1. Ti$_{3}$VO$_{8}$ (space group No. 186): GGA-PBEsol unit cell volume (Z = 2) 261.9 Å³
2. Hf2ZrHgB4 (space group P-6m2): r²SCAN cell volume V (8 atoms) 103.4 Å³
3. ThMn12-type Be$_{12}$Ti: r²SCAN cell volume V 222.8 Å³, number of formula units Z 2
4. In2GaAs3 (space group P3m1): GGA-PBE cell volume (12 atoms) 332.4 Å³
5. BiSbS$_{2}$Te (space group No. 8): PET-OMAD-S+D3(BJ) (machine-learned potential) conventional cell volume 508.5 Å³, number of atoms in the cell 20, volume per atom 25.43 Å³
6. Na$_{7}$Lu$_{8}$AuS$_{16}$ (space group No. 3): r²SCAN volume of the conventional unit cell (32 atoms) 704.0 Å³, volume per atom 22.00 Å³
7. Mn$_{4}$Co$_{8}$Ga$_{3}$As (space group No. 166): r²SCAN unit cell volume (hexagonal axes, 48 atoms) 551.0 Å³
8. PtCu$_{14}$Au (space group No. 38): r²SCAN unit cell volume 390.7 Å³, number of formula units Z 2
9. In$_{4}$NP$_{2}$As (space group No. 25): GFN1-xTB (tight binding) unit cell volume 193.2 Å³, number of atoms in the cell 8, volume per atom 24.15 Å³
10. CaMgCu$_{2}$Sb$_{2}$ (space group No. 164): GGA-PBEsol unit cell volume 123.0 Å³, number of formula units Z 1, volume per atom 20.50 Å³
11. LiAuGa2 (space group Fm-3m): LDA cell volume V (16 atoms) 241.2 Å³
12. Ti$_{5}$Re$_{2}$B$_{6}$ (space group No. 65): r²SCAN volume of the conventional unit cell (26 atoms) 274.6 Å³, volume per atom 10.56 Å³
13. TiTa$_{5}$ (space group No. 11): r²SCAN+D3(BJ) volume of the unit cell 211.2 Å³, number of atoms in the cell 12
14. Pd$_{4}$H$_{3}$ (space group No. 166): GGA-PBEsol cell volume V (hexagonal axes) 196.6 Å³, number of formula units Z 3
15. ordered AsSe$_{0.5}$S$_{0.5}$ (space group No. 7): r²SCAN+rVV10 unit cell volume 209.8 Å³, number of atoms in the cell 8
16. Co$_{2}$NiAl$_{3}$ (space group No. 123): AM05 volume of the unit cell 68.43 Å³, number of atoms in the cell 6